## CoB [Cmcm]
PBEsol results
unit cell volume: 60.66 Å³
number of atoms in the cell: 8

## TiOSe [F-43m]
rSCAN results
unit cell volume: 184.3 Å³
number of formula units Z: 4

## SnHgBe2Te4 [P3m1]
r2SCAN results
unit cell volume: 239.1 Å³
number of formula units Z: 1
volume per atom: 29.89 Å³

## RbKLiAs [P21/m]
PET-OMat-S (machine-learned potential) results
unit cell volume: 263.7 Å³
number of atoms in the cell: 8